1. InB₃N₄ (P4̄3m): LDA energy of mixing ΔE_mix (reference states: BN and InN, both in space group F4̄3m) 699.9 meV atom⁻¹